Computed values

MnCoPdAl (space group F-43m) / r2SCAN+SOC / spin magnetisation 1.11 T
SrPdBi (space group Pnma) / r2SCAN+rVV10 / colour CIELAB (L*) 66 / colour CIELAB (a*) -8 / colour CIELAB (b*) -6 / colour CIELAB (C*) 10
NiAs-type MgSe, T = 600 K / r²SCAN / lattice thermal conductivity 2.4 W/(m K) / isotopically pure lattice thermal conductivity 2.4 W/(m K) / lattice thermal conductivity in 100 nm grains 2.1 W/(m K) / lattice thermal diffusivity 1.2 mm²/s / isochoric heat capacity 1.98 MJ/(m³ K) / heat capacity weighted anharmonic linewidth percent of frequency 6.9
C16H18FNO2 (space group C2) / r2SCAN+rVV10 / nearest neighbours (H–N) 1.04 Å / nearest neighbours (C–H) 1.08 Å / nearest neighbours (C–O) 1.25 Å / nearest neighbours (C–F) 1.36 Å / nearest neighbours (C–C) 1.38 Å
ScAl3Ge3 (space group R-3) / r²SCAN / reflectance (450 nm) 51 % / reflectance (550 nm) 49 % / reflectance (633 nm) 48 % / reflectance (650 nm) 48 %
YRu<sub>3</sub>AlSn (space group P6<sub>3</sub>/mmc), under biaxial strain of +1.2% in the (0001) plane / HSE06 / calculated band gap 0.00 eV
ZrCl3 (space group P63/mcm) / r2SCAN+rVV10 / reflectance (450 nm) 8 % / reflectance (550 nm) 32 % / reflectance (633 nm) 36 % / reflectance (650 nm) 37 %
Rb<sub>3</sub>Zn<sub>2</sub>NiF<sub>9</sub> (space group P-3m1) / r2SCAN+U / electrons per atom (filled shells, Rb 4p) 6.0 / band centre from the valence band top (filled shells, Rb 4p) -7.67 eV / electrons per atom (filled shells, Zn 3d) 10 / band centre from the valence band top (filled shells, Zn 3d) -3.47 eV / electrons per atom (filled shells, Ni 3d) 8.1 / band centre from the valence band top (filled shells, Ni 3d) -1.87 eV
C<sub>10</sub>H<sub>8</sub>CoN<sub>6</sub>O<sub>4</sub>S<sub>2</sub> (space group P-1) / r2SCAN+rVV10 / electron mass within layers 2.0 m_e / electron density of states mass 2.1 m_e / effective density of conduction states at 300 K 7.9e+19 per cm³ / distance to the next conduction band of its spin 0.04 eV / hole mass 2.2 m_e / hole mass within layers 7.2 m_e
Ge2Ta2O7 (space group Cmc21), electrons / r2SCAN+SOC / Seebeck coefficient at 300 K (doping 1e+18 per cm³) -512 μV/K / Seebeck coefficient at 300 K (doping 1e+19 per cm³) -316 μV/K / Seebeck coefficient at 300 K (doping 1e+20 per cm³) -135 μV/K / Seebeck coefficient at 300 K (doping 1e+21 per cm³) -41 μV/K
La3Ir on amorphous ZrO2 / r²SCAN (remark: a learned potential made the glass) / work function of the parted electrode 2.70 eV
MnTiSe<sub>4</sub> (space group C2/m) / r2SCAN+rVV10 / layer net moment 3.06 μB per formula unit / layer thickness between outermost nuclei 3.02 Å / layer spacing in the crystal 6.00 Å / shortest contact between layers 3.61 Å
Y<sub>2</sub>Pt<sub>3</sub>CuAl<sub>4</sub> (space group P-4m2) / r²SCAN / states at the Fermi level per eV per atom of its element (Y 4d) 1.02 / states at the Fermi level per eV per atom of its element (Pt 5d) 0.31 / states at the Fermi level per eV per atom of its element (Cu 3d) 0.13 / states at the Fermi level per eV per atom of its element (Al 3p) 0.60
Ge<sub>4</sub>SeTe<sub>3</sub> (space group P4/mmm) / PBEsol / elastic constant C44 24.89 GPa / Poisson's ratio (Hill average) 0.209 / longitudinal speed of sound in a polycrystal 4.212 km/s / transverse speed of sound in a polycrystal 2.554 km/s / elastic Debye temperature 288.3 K
ScAl<sub>7</sub>N<sub>8</sub> (space group Cm), point defect N<sub>Al</sub>, crystallographic site 2a located at 0.51, 0, 0.01 / HSE06 / emission width at 300 K (hole capture at charge -1) 0.75 eV
KLuMg4S6 (space group R-3m), temperature: 300 / Boltzmann equation in r2SCAN / mean lattice thermal conductivity at 300 K by the Boltzmann equation in r2SCAN 8.19 W/(m K) / lattice thermal conductivity in r2SCAN at 300 K in the worst direction 2.13 W/(m K) / ratio of the lattice thermal conductivity in r2SCAN at 300 K in the best direction to that in the worst 5.3 / mean width of the phonons, as a share of their frequency, in r2SCAN at 300 K 1.0 % / share of the lattice thermal conductivity that is tunnelling between modes at 300 K by the Boltzmann equation in r2SCAN 1.68 %